stack of two MgAl2Se4 monolayers by r2SCAN+rVV10 => normal stiffness 38.8 GPa/nm, shear stiffness 10.0 GPa/nm, gap between the layers' outermost nuclei 3.353 Å
stack of two In2Te5 monolayers by r2SCAN+rVV10 => normal stiffness 43.1 GPa/nm, shear stiffness 9.2 GPa/nm, gap between the layers' outermost nuclei 2.777 Å
stack of two GaGeS monolayers by r2SCAN+rVV10 => normal stiffness 45.2 GPa/nm, shear stiffness 14.5 GPa/nm, gap between the layers' outermost nuclei 3.13 Å
bilayer La2GeI2 by r2SCAN+rVV10 (remark: this method failed a lab check: normal stiffness) => normal stiffness 29.2 GPa/nm
stack of two ScPS4 monolayers by r2SCAN+rVV10 => normal stiffness 42.0 GPa/nm, shear stiffness 13.4 GPa/nm, gap between the layers' outermost nuclei 1.79 Å
black phosphorus bilayer by r2SCAN+rVV10 (remark: this method failed a lab check: normal stiffness) => normal stiffness 81.5 GPa/nm
stack of two NbSe2Br2 monolayers by r2SCAN+rVV10 => normal stiffness 42.3 GPa/nm, shear stiffness 11.7 GPa/nm, gap between the layers' outermost nuclei 2.33 Å